Fe3Zn (space group Fm-3m) by PBEsol+SOC -> total spin moment 6.77 μB per formula unit
MgBe2N2 (space group I4/mmm) by r2SCAN+rVV10 -> magnetic moment per formula unit 0.00 μB
CuAl3O6 (space group R3) by r2SCAN -> total magnetic moment 2.0 μB/formula unit
SnP2Se2S4 (space group P1) by rev-vdW-DF2 -> total magnetic moment 0.00 μB per formula unit
Mo2FeGaN (space group P4/mmm) by PBEsol+SOC -> total magnetic moment per formula unit 1.41 μB
TlAgHgSe3 (space group Cm) by r2SCAN+rVV10 -> total magnetic moment per formula unit 0.00 μB
CaIn6Sn (space group Immm) by r2SCAN -> net magnetisation 0.00 μB per formula unit
Mo2InGaO6 (space group Pm) by rev-vdW-DF2+U (remark: another spin order may be lower) -> total spin moment per formula unit 4.00 μB
Ti47NiGe48 (space group Pm) by r2SCAN -> magnetic moment 0.00 μB/formula unit
L12 MnPt3 by r2SCAN -> net magnetisation 4.62 μB per formula unit
Sr2TiSiN4 (space group Pca21) by r2SCAN -> total spin moment 0.00 μB per formula unit
AlVO4 (space group P3121) by r2SCAN -> magnetic moment per formula unit 0.00 μB